r2SCAN run on MoFe2Rh5 (No. 139) finished: energy above hull = 77 meV/atom, cohesive energy = 5.44 eV/atom, states at Fermi level = 0.65 per eV per atom, unenhanced Sommerfeld coefficient = 12.24 mJ/(mol K²), density = 11.03 g/cm³
r2SCAN run on Ag5Sn3 (Cmcm) finished: energy above hull = 115 meV/atom, cohesive energy = 2.90 eV/atom, states at Fermi level = 0.37 per eV per atom, unenhanced Sommerfeld coefficient = 6.88 mJ/(mol K²), density = 8.94 g/cm³, formation energy with spin-orbit coupling = 0.117 eV/atom
r2SCAN run on Gd2FeCo2 (No. 71) finished: energy above hull = 63 meV/atom, cohesive energy = 4.49 eV/atom, states at Fermi level = 0.71 per eV per atom, unenhanced Sommerfeld coefficient = 8.35 mJ/(mol K²), density = 8.80 g/cm³
r2SCAN run on SrNb2O4 (Pbcm) finished: isochoric heat capacity (50 K) = 14.0 J/(mol K), isochoric heat capacity (100 K) = 44.1 J/(mol K), isochoric heat capacity (200 K) = 101.5 J/(mol K), isochoric heat capacity (298 K) = 133.0 J/(mol K), isochoric heat capacity (600 K) = 162.4 J/(mol K), isochoric heat capacity (1000 K) = 170.1 J/(mol K)
PBEsol+DMFT run on NbCo2Pb (No. 225), with the lattice vectors of NbCo2Sn finished: electronic heat capacity coefficient γ = 27.484 mJ/(mol K²)
r2SCAN run on ordered Ge0.25Sn0.75O2 (No. 47) finished: lowest optical phonon at the zone centre (negative if imaginary) = 78.55 cm⁻¹, mean linear thermal expansion coefficient at 300 K = 3.778 10⁻⁶/K, mean Grüneisen parameter at 300 K = 0.909, heat capacity at constant pressure at 300 K = 54.84 J/(mol K), entropy at 298.15 K = 51.48 J/(mol K)
r2SCAN run on MgAu14Sn (No. 38) finished: energy above hull = 50 meV/atom, cohesive energy = 3.38 eV/atom, states at Fermi level = 0.30 per eV per atom, unenhanced Sommerfeld coefficient = 11.4 mJ/(mol K²), density = 16.88 g/cm³, formation energy with spin-orbit coupling = -0.072 eV/atom
r2SCAN run on Mo6IrPt (No. 200) finished: mean linear thermal expansion coefficient at 300 K = 7.354 10⁻⁶/K, mean Grüneisen parameter at 300 K = 2.447, heat capacity at constant pressure at 300 K = 198.88 J/(mol K), entropy at 298.15 K = 288.64 J/(mol K)
PBEsol+DMFT run on MnB4 (No. 58) finished: electronic heat capacity coefficient γ = 8.890 mJ/(mol K²)
r2SCAN+rVV10 run on amorphous Ge36As16Te31Se17 (remark: a learned potential made the glass) finished: vibrational entropy at 300 K = 5.11 k_B per atom, zero-point energy = 24.4 meV/atom
r2SCAN run on ThScZn2Ga2 (No. 164) finished: energy above hull = 1 meV/atom, cohesive energy = 3.69 eV/atom, states at Fermi level = 0.45 per eV per atom, unenhanced Sommerfeld coefficient = 6.42 mJ/(mol K²), density = 7.80 g/cm³, formation energy with spin-orbit coupling = -0.590 eV/atom
PET-OMAD-S (machine-learned potential) run on BeCdSi2P4 (No. 82) finished: lowest optical phonon at the zone centre (negative if imaginary) = 99.64 cm⁻¹, mean linear thermal expansion coefficient at 300 K = 3.493 10⁻⁶/K, mean Grüneisen parameter at 300 K = 0.509, heat capacity at constant pressure at 300 K = 162.32 J/(mol K), entropy at 298.15 K = 173.92 J/(mol K)
r2SCAN run on Ti2Pd3Cu4 (No. 12) finished: energy above hull = 40 meV/atom, cohesive energy = 4.49 eV/atom, states at Fermi level = 0.38 per eV per atom, unenhanced Sommerfeld coefficient = 7.92 mJ/(mol K²), density = 9.13 g/cm³
r2SCAN run on Ni5Pt4Cu (No. 12) finished: energy above hull = 20 meV/atom, cohesive energy = 5.09 eV/atom, states at Fermi level = 0.89 per eV per atom, unenhanced Sommerfeld coefficient = 21.1 mJ/(mol K²), density = 14.81 g/cm³, formation energy with spin-orbit coupling = -0.099 eV/atom
r2SCAN run on MnCoAs (P-62m) finished: energy above hull = 50 meV/atom, cohesive energy = 3.89 eV/atom, states at Fermi level = 0.47 per eV per atom, unenhanced Sommerfeld coefficient = 3.36 mJ/(mol K²), density = 7.95 g/cm³
PBEsol+DMFT run on HfZrFe7 (Cm), 1 + 1 superlattice finished: electronic heat capacity coefficient γ = 133.02 mJ/(mol K²)
r2SCAN run on SrAgSn4 (No. 11) finished: energy above hull = 117 meV/atom, cohesive energy = 3.14 eV/atom, states at Fermi level = 0.40 per eV per atom, unenhanced Sommerfeld coefficient = 5.64 mJ/(mol K²), density = 6.78 g/cm³, formation energy with spin-orbit coupling = -0.191 eV/atom
r2SCAN+rVV10 run on PbLa3I3 (I4132) finished: energy above hull = 0.0 meV/atom, cohesive energy = 4.25 eV/atom, states at Fermi level = 0.45 per eV per atom, unenhanced Sommerfeld coefficient = 7.49 mJ/(mol K²), density = 6.16 g/cm³, formation energy with spin-orbit coupling = -1.369 eV/atom
PBEsol+DMFT run on CrCo2Ni9 (P4/mmm) finished: electronic heat capacity coefficient γ = 241.6 mJ/(mol K²)
r2SCAN+rVV10 run on RbCeCuBr6 (P-1) finished: energy above hull = 83 meV/atom, cohesive energy = 3.52 eV/atom, states at Fermi level = 1.06 per eV per atom, unenhanced Sommerfeld coefficient = 22.41 mJ/(mol K²), density = 3.97 g/cm³
PBEsol+DMFT run on Sc4TiO4 (No. 87) finished: electronic heat capacity coefficient γ = 19.341 mJ/(mol K²)
r2SCAN run on Sc3Sn (No. 221) finished: energy above hull = 7 meV/atom, cohesive energy = 4.34 eV/atom, states at Fermi level = 0.63 per eV per atom, unenhanced Sommerfeld coefficient = 5.92 mJ/(mol K²), density = 4.57 g/cm³, formation energy with spin-orbit coupling = -0.502 eV/atom
r2SCAN+U, harmonic run on KVO3 (No. 57) finished: ratio of the lowest phonon gap's upper edge to its lower (1 if there is no gap) by r2SCAN+U = 1.26, zero-point energy by r2SCAN+U = 65.8 meV per atom, vibrational entropy at 298 K by r2SCAN+U = 126.0 J/(mol K)
r2SCAN run on AgCuSe (C2/m) finished: energy above hull = 8 meV/atom, cohesive energy = 3.24 eV/atom, states at Fermi level = 0.05 per eV per atom, unenhanced Sommerfeld coefficient = 0.33 mJ/(mol K²), density = 6.93 g/cm³; vs measured: AgCuSe (eucairite): density = 7.887 g/cm³ (X-ray density)
r2SCAN run on Au3In2 with nickel occupying 4 out of 12 gold sites and tin occupying 1 out of 8 indium sites finished: volume change on forming from the elements = -3.29 %, heat of formation = -0.179 eV/atom, energy above competing phases = 0.035 eV/atom
r2SCAN run on TiCu4Zn3 (No. 123) finished: energy above hull = 52 meV/atom, cohesive energy = 3.18 eV/atom, states at Fermi level = 0.39 per eV per atom, unenhanced Sommerfeld coefficient = 7.28 mJ/(mol K²), density = 8.04 g/cm³
PBEsol+DMFT run on HfNbO4 (I-4m2), at 8 GPa finished: electronic heat capacity coefficient γ = 29.034 mJ/(mol K²)
r2SCAN run on Co4PdS8 (No. 12) finished: energy above hull = 70 meV/atom, cohesive energy = 4.00 eV/atom, states at Fermi level = 0.24 per eV per atom, unenhanced Sommerfeld coefficient = 7.4 mJ/(mol K²), density = 4.81 g/cm³
r2SCAN run on Ga2S3 (No. 44) finished: vibrational entropy (50 K) = 14.0 J/(mol K), vibrational entropy (100 K) = 44.0 J/(mol K), vibrational entropy (200 K) = 99.0 J/(mol K), vibrational entropy (298 K) = 140.5 J/(mol K), vibrational entropy (600 K) = 222.5 J/(mol K), vibrational entropy (1000 K) = 284.5 J/(mol K); vs measured: Ga2S3 (Cc): standard entropy = 142 J/(mol K)
PBEsol+DMFT run on Mn4GeC2As (No. 187) finished: electronic heat capacity coefficient γ = 82.88 mJ/(mol K²)
PBEsol+DMFT run on Hf2RhHg3 (No. 99) finished: electronic heat capacity coefficient γ = 8.460 mJ/(mol K²)
r2SCAN run on Tb6Mn23 (No. 225) finished: energy above hull = 0.0 meV/atom, states at Fermi level = 0.44 per eV per atom, unenhanced Sommerfeld coefficient = 30.5 mJ/(mol K²), density = 7.09 g/cm³, net moment without 4f moments = 34.90 μB per formula unit